formula, space group, method, result
BaCu2SiSeS3, "P1, #1", DFT-r2SCAN, cell volume V 183.6 Å³; number of atoms in the cell 8
TiVNb2N2, "Imm2, #44", DFT-r2SCAN, unit-cell volume 153.8 Å³; number of formula units Z 2
Pd3Ni3Cd2N2, "P4mm, #99", DFT-PBE, cell volume V (10 atoms) 132.2 Å³; volume per atom 13.22 Å³
MoReS2Te2, Pmn21, rev-vdW-DF2, unit cell volume 258.3 Å³; number of formula units Z 2
scheelite-type DyNbO4, -, DFT-r2SCAN, unit cell volume (24 atoms) 295.4 Å³; volume per atom 12.31 Å³
Ga2BiSb, Pmm2, DFT-PBEsol, conventional cell volume 481.8 Å³; number of atoms in the cell 16; volume per atom 30.11 Å³
TlCuSe, P63/mmc, DFT (LDA), volume of the unit cell 131.6 Å³; number of atoms in the cell 6
GaTi2GeTe2, P-4m2, DFT-r2SCAN, volume of the conventional unit cell 129.1 Å³; number of formula units Z 1